TlMgAuSe2 (P2/c) | r2SCAN+rVV10 | field gradient Vzz (Tl): 7.78 ×10²¹ V/m² | field gradient's asymmetry (Tl): 0.62 | field gradient Vzz (Mg): 1.62 ×10²¹ V/m² | field gradient's asymmetry (Mg): 0.07 | quadrupole coupling size (Mg): 7.78 MHz | highest NQR line (Mg): 2.33 MHz
FeNiTi2O6 (R3) | DFT (r2SCAN) (remark: doubtful: two programs disagree under PBEsol) | extinction coefficient at 193 nm: 1.460
CuSi (Immm) | DFT (r2SCAN) | absorption of a small sphere in water (400 to 700 nm): 17 μm²/μm³ | absorption of a small sphere in water (700 to 1350 nm): 5.0 μm²/μm³
CdMnBr4 (R-3m) | r2SCAN+rVV10 | lattice constant a: 3.917 Å | lattice constant c: 37.71 Å
NiPt4Al (Cmmm) | r2SCAN with spin–orbit coupling | magnetic anisotropy constant: 0.47 MJ/m³ | magnetic anisotropy energy: 0.25 meV per magnetic atom | spin magnetisation: 0.18 T
K3Cu8Se6 (C2/m) | DFT (r2SCAN) | mean interband ε2 from 800 to 2500 nm: 1.8
NaYO2 (P63/mmc), -2% uniaxial strain along [11-20] | hybrid DFT (HSE06) | calculated band gap: 5.61 eV
ZrFe4Ge2 (Pnnm) | DFT (r2SCAN) | elastic constant (C44): 57.8 GPa | elastic constant (C55): 105 GPa | elastic constant (C66): 69.9 GPa
(131)-oriented YCu4Si2 surface (Cmmm) | DFT (r2SCAN) | work function: 4.49 eV
Cr3NiAs4 (P2/m) | DFT (r2SCAN) | nearest neighbours (Ni–As): 2.47 Å | nearest neighbours (Cr–As): 2.52 Å
PbSi3CGe3 (Amm2), (010) plane strained biaxially by +1.5% | DFT (r2SCAN) (remark: without LO-TO splitting) | highest zone-center phonon frequency: 602 cm-1
Tb2Cu(SO4)2(OH)4 (P21/c), at 300 K | DFT (r2SCAN) | frequency below which heat is carried in 100 nm grains (50%): 54 cm-1 | frequency below which heat is carried in 100 nm grains (90%): 141 cm-1
Sr2OTe (P4/nmm), (001) surface | DFT (r2SCAN) | surface ionization energy: 4.51 eV
Sr3Sn4Bi (I4/mcm) | DFT (r2SCAN) | reflectance (450 nm): 50 % | reflectance (550 nm): 53 % | reflectance (633 nm): 56 % | reflectance (650 nm): 56 %
Cu2MnSnTe3S (Cm), at 300 K | r2SCAN+rVV10 | median free path (heat carriers): 93 nm | median speed (heat carriers): 1.8 km/s | median lifetime (heat carriers): 47 ps
Sr2Pd3Au (R-3m) | DFT (r2SCAN) | absorption of a small sphere in water (400 to 700 nm): 21 μm²/μm³ | absorption of a small sphere in water (700 to 1350 nm): 6.0 μm²/μm³